First-principles data

orthorhombic Cs2BaInBi2 (space group Pmc21, orthorhombic) / r²SCAN+rVV10 / unit cell volume (12 atoms): 502.7 Å³
tetragonal Fe3Mn2 (space group I4/mmm, tetragonal) / MEAM (force field) / volume of the unit cell: 119.4 Å³ / number of atoms in the cell: 10